r2SCAN+U predicts that SrLa3Fe4O12 in P2_1/m, No. 11 (remark: the magnetic order is undecided) has a magnetic moment per formula unit of 0.00 μB.
r2SCAN gives Gd2Co7-type Pr2Ni7 (remark: 4f moments left out; the magnetic order is undecided) a total magnetization of 1.65 μB per formula unit.